Computed values

At the DFT-PBE level, aluminum gallium phosphide (Al2GaP3) (Cmc2_1) shows a unit-cell volume of 501.3 Å³, a number of formula units Z of 4 and a volume per atom of 20.89 Å³. At the MACE-MPA-0 (machine-learned potential) level, HfVMo2N2 (Amm2) shows a unit-cell volume of 152.4 Å³ and a number of formula units Z of 2. According to DFT (r2SCAN), Lu2Os (I4/mmm) has a unit cell volume of 138.6 Å³ and a number of atoms in the cell of 6. At the DFT (r2SCAN) level, KRa2IO6 (R-3) shows a unit cell volume (hexagonal axes, Z = 3) of 503.7 Å³ and a volume per atom of 16.79 Å³. At the DFT (r2SCAN) level, GdAsP4 (P2_1/m) shows a unit-cell volume (Z = 2) of 257.2 Å³ and a volume per atom of 21.43 Å³. According to r²SCAN+rVV10, barium bismuth scandium oxide (Ba2BiScO6) (Fm-3m) has a volume of the unit cell (Z = 4) of 583.2 Å³. At the DFT-PBEsol level, CSi7 (R3) shows a unit cell volume (hexagonal axes) of 373.4 Å³ and a number of formula units Z of 3. According to DFT (r2SCAN), intermetallic YMg5Pd6 (Cmmm) has a unit cell volume (24 atoms) of 403.0 Å³. At the r²SCAN+D3(BJ) level, InGa2TeSe2 (P3m1) shows a unit cell volume (Z = 2) of 336.7 Å³. According to vdW-DF3-opt1, K2Li2SeTe (P4mm) has a unit cell volume (6 atoms) of 156.5 Å³. At the MACE-MPA-0 (machine-learned potential) level, ScTaO4 (I41/a) shows a cell volume V of 269.6 Å³ and a number of formula units Z of 4. At the SevenNet-l3i5 (machine-learned potential) level, SnNi2Se2S (C2/m) shows a conventional cell volume (Z = 4) of 469.5 Å³ and a volume per atom of 19.56 Å³. According to DFT-PBEsol, Ba2In3Sn (Cm) has a conventional cell volume (12 atoms) of 378.0 Å³. At the DFT-PBE level, intermetallic MnPdNiAl (P4mm) shows a unit cell volume of 54.23 Å³, a number of atoms in the cell of 4 and a volume per atom of 13.56 Å³. According to r²SCAN+D4, lead fluoride (PbF2) (Fm-3m) has a cell volume V of 210.1 Å³ and a number of atoms in the cell of 12. At the hybrid DFT (HSE06) level, strontium lanthanum rhenium oxide (SrLa2Re4O12) (Pm) shows a volume of the conventional unit cell (Z = 1) of 244.9 Å³ and a volume per atom of 12.89 Å³. At the r²SCAN+rVV10+SOC level, Pb3Hg5S6Se2 (P3m1) shows a unit-cell volume (16 atoms) of 466.8 Å³. At the DFT-PBE level, tin bismuth telluride (SnBi2Te4) (F222) shows a unit cell volume of 1011 Å³, a number of formula units Z of 4 and a volume per atom of 36.09 Å³. According to PET-OMat-S+D3(BJ) (machine-learned potential), Al5P2Sb3 (R3m) has a unit cell volume (hexagonal axes) of 759.9 Å³ and a number of formula units Z of 3. At the DFT (r2SCAN) level, sodium palladium oxide (NaPd6O8) (Pm-3) shows a unit cell volume (Z = 1) of 177.2 Å³. At the DFT (r2SCAN) level, cadmium aluminum molybdenum oxide (Cd4Al6MoO16) (I-43m) shows a conventional cell volume of 780.8 Å³ and a number of formula units Z of 2. At the PET-OMat-S (machine-learned potential) level, Mg3TiNi4 (P4/mmm) shows a cell volume of 112.3 Å³ and a number of formula units Z of 1. According to DFT (r2SCAN), ScAu4Sn (F-43m) has a unit cell volume (Z = 4) of 477.7 Å³. According to DFT (r2SCAN), intermetallic NiPd3Au2Zn2 (Fmmm) has a cell volume V of 469.5 Å³, a number of atoms in the cell of 32 and a volume per atom of 14.67 Å³.